1. Ir-Au-Ag compound IrAuAg2 [Pmm2]: PET-OMat-S (machine-learned potential) cell volume V (4 atoms) 67.15 Å³
2. mercury cadmium iodide HgCd2I6 [F222]: GGA-PBE volume of the unit cell 5068 Å³, number of formula units Z 8
3. tetragonal ZrOS [P4/nmm]: r2SCAN meta-GGA volume of the unit cell (Z = 2) 82.68 Å³
4. barium niobium oxide Ba4Nb3O12 [P63mc]: r2SCAN meta-GGA unit cell volume 565.8 Å³, number of atoms in the cell 38
5. In2SnS [Cm]: r2SCAN meta-GGA cell volume V (Z = 2) 256.7 Å³
6. indium gallium fluoride InGaF4 [P4/mbm]: r2SCAN+rVV10 unit cell volume (12 atoms) 172.3 Å³, volume per atom 14.36 Å³
7. β-Cu2P2O7 [C2/m]: r2SCAN+U volume of the unit cell 241.3 Å³, number of atoms in the cell 22
8. magnesium mercury oxide MgHgO2 [R-3m]: r2SCAN meta-GGA volume of the conventional unit cell (hexagonal axes) 160.0 Å³, number of formula units Z 3
9. tin silicide Sn3Si5 [P-43m]: GGA-PBE cell volume (8 atoms) 206.4 Å³
10. Pd3Se2S4 [C2/c]: r2SCAN meta-GGA cell volume (36 atoms) 814.3 Å³
11. GaAl2InAs3Sb [Cm]: GGA-PBEsol volume of the unit cell 409.2 Å³, number of formula units Z 2, volume per atom 25.57 Å³
12. TlAsF6 [R-3]: DFT-LDA unit-cell volume (hexagonal axes, Z = 3) 322.7 Å³
13. indium aluminum gallium selenide In2AlGaSe6 [P1]: SevenNet-0 (machine-learned potential) unit cell volume 283.9 Å³, number of formula units Z 1, volume per atom 28.39 Å³
14. Cs3BeI5 [I4/mcm]: HSE06 hybrid DFT cell volume 1727 Å³, number of atoms in the cell 36
15. GdFe3(BO3)4 [R32]: r2SCANh volume of the conventional unit cell (hexagonal axes) 597.6 Å³, number of formula units Z 3
16. magnesium zinc oxide Mg3Zn2O5 [Immm]: PET-OMAD-S (machine-learned potential) unit cell volume 190.2 Å³, number of formula units Z 2
17. CuTeCl5 [P4/n]: r2SCAN+U+rVV10 unit cell volume 351.3 Å³, number of atoms in the cell 14
18. Li-In-Al-Sn compound Li2InAlSn2 [P-4m2]: r2SCAN meta-GGA unit-cell volume 141.4 Å³, number of atoms in the cell 6
19. Na2SiTeO6 [R3]: r2SCAN meta-GGA cell volume V (hexagonal axes, 30 atoms) 341.1 Å³
20. copper aluminum telluride CuAlTe2 [I-42d]: GGA-PBEsol conventional cell volume (Z = 4) 429.3 Å³, volume per atom 26.83 Å³
21. ScI3O9 [P63]: DFT-LDA conventional cell volume 368.0 Å³, number of formula units Z 2
22. TbAlCH [R-3m]: r2SCAN meta-GGA cell volume (hexagonal axes) 295.7 Å³, number of atoms in the cell 24
23. Ti4MoAl5 [P4/m]: r2SCAN meta-GGA unit-cell volume 158.3 Å³, number of formula units Z 1
24. aluminum indium gallium oxide AlInGa2O6 [P-3m1]: MACE-MPA-0 (machine-learned potential) conventional cell volume 110.2 Å³, number of atoms in the cell 10
25. monoclinic MoRb2O4: r2SCANh cell volume 564.5 Å³, number of atoms in the cell 28
26. GaSbSeTe2 [C2/m]: r2SCAN+D3(BJ) volume of the conventional unit cell 619.9 Å³, number of atoms in the cell 20, volume per atom 31.00 Å³
27. LiNbO3-type TiMgO3 [R3c]: rigid-ion Morse (force field) unit cell volume (hexagonal axes, Z = 6) 308.6 Å³
28. γ''-Ni3Nb: r2SCAN+SOC unit cell volume (8 atoms) 96.45 Å³
29. barium titanium tantalum oxide Ba2TiTaO6 [P4/mmm]: GGA-PBEsol unit-cell volume (Z = 1) 130.7 Å³
30. Zn3HfRh8 [P3m1]: PET-MAD-S 1.6 (machine-learned potential) cell volume (Z = 1) 183.8 Å³
31. Sc-Rh-Zn compound Sc3RhZn8 [R3m]: r2SCAN meta-GGA unit cell volume (hexagonal axes, Z = 3) 559.4 Å³
32. Ce3Tl3Se2STe3 [Cm]: PET-OMat-S (machine-learned potential) volume of the conventional unit cell (24 atoms) 826.7 Å³